Task: estimate the HSE06 with independent particles, at long wavelengths result for LuLi$_{3}$At$_{6}$ (C2/m, monoclinic) (wavelength: 193).
Answer: long-wave refractive index by independent particles on HSE06's bands 2.19 and long-wave birefringence by independent particles on HSE06's bands 0.018